Crystal, Symmetry, Theory, Result
FeNiGe4, "I4/mcm, No. 140", DFT-r2SCAN, Fe 3d partial density of states at the Fermi level per eV per Fe atom 0.65; Ni 3d partial density of states at the Fermi level per eV per Ni atom 0.39; Ge 4s partial density of states at the Fermi level per eV per Ge atom 0.039; Ge 4p partial density of states at the Fermi level per eV per Ge atom 0.18
Ba6RhPtAg2, P21/c, DFT-r2SCAN, Ba 5d partial density of states at the Fermi level per eV per Ba atom 0.73; Rh 4d partial density of states at the Fermi level per eV per Rh atom 0.14; Pt 5d partial density of states at the Fermi level per eV per Pt atom 0.077; Ag 4d partial density of states at the Fermi level per eV per Ag atom 0.017
Y2CuGaGe2, "Pmm2, No. 25", DFT-r2SCAN, Y 4d partial density of states at the Fermi level per eV per Y atom 0.77; Cu 3d partial density of states at the Fermi level per eV per Cu atom 0.098; Ga 4s partial density of states at the Fermi level per eV per Ga atom 0.016; Ga 4p partial density of states at the Fermi level per eV per Ga atom 0.15; Ge 4s partial density of states at the Fermi level per eV per Ge atom 0.010; Ge 4p partial density of states at the Fermi level per eV per Ge atom 0.12
Mg3Cu2AgIn3, "P-62m, No. 189", DFT-r2SCAN, Cu 3d partial density of states at the Fermi level per eV per Cu atom 0.082; Ag 4d partial density of states at the Fermi level per eV per Ag atom 0.030; In 5s partial density of states at the Fermi level per eV per In atom 0.11; In 5p partial density of states at the Fermi level per eV per In atom 0.43
SrMgAgSn2, "I-4m2, No. 119", DFT-r2SCAN, Sr 4d partial density of states at the Fermi level per eV per Sr atom 0.19; Ag 4d partial density of states at the Fermi level per eV per Ag atom 0.050; Sn 5s partial density of states at the Fermi level per eV per Sn atom 0.022; Sn 5p partial density of states at the Fermi level per eV per Sn atom 0.36
Y6GeAs2Te3, "C2/m, No. 12", r²SCAN+rVV10, Y 4d partial density of states at the Fermi level per eV per Y atom 0.53; Ge 4s partial density of states at the Fermi level per eV per Ge atom 0.003; Ge 4p partial density of states at the Fermi level per eV per Ge atom 0.089; As 4s partial density of states at the Fermi level per eV per As atom 0.003; As 4p partial density of states at the Fermi level per eV per As atom 0.055; Te 5s partial density of states at the Fermi level per eV per Te atom 0.002
Zr8Te2S, "C2/m, No. 12", DFT-r2SCAN, Zr 4d partial density of states at the Fermi level per eV per Zr atom 0.76; Te 5s partial density of states at the Fermi level per eV per Te atom 0.010; Te 5p partial density of states at the Fermi level per eV per Te atom 0.068; S 3p partial density of states at the Fermi level per eV per S atom 0.053
Ba3MgIn2, "P4/mmm, No. 123", DFT-r2SCAN, Ba 5d partial density of states at the Fermi level per eV per Ba atom 0.71; In 5s partial density of states at the Fermi level per eV per In atom 0.045; In 5p partial density of states at the Fermi level per eV per In atom 0.93
Ag2NiO3, "P-3m1, No. 164", r²SCAN+U, Ag 4d partial density of states at the Fermi level per eV per Ag atom 0.28; Ni 3d partial density of states at the Fermi level per eV per Ni atom 0.24; O 2p partial density of states at the Fermi level per eV per O atom 0.44
Sr2Mg2Zn15, "R-3m, No. 166", DFT-r2SCAN, Sr 4d partial density of states at the Fermi level per eV per Sr atom 0.90; Zn 3d partial density of states at the Fermi level per eV per Zn atom 0.008
Hf6BP2, "P-62m, No. 189", DFT-r2SCAN, Hf 5d partial density of states at the Fermi level per eV per Hf atom 0.30; B 2p partial density of states at the Fermi level per eV per B atom 0.031; P 3p partial density of states at the Fermi level per eV per P atom 0.029
HfPd2Au6, "C2/m, No. 12", DFT-r2SCAN, Hf 5d partial density of states at the Fermi level per eV per Hf atom 0.66; Pd 4d partial density of states at the Fermi level per eV per Pd atom 0.19; Au 5d partial density of states at the Fermi level per eV per Au atom 0.082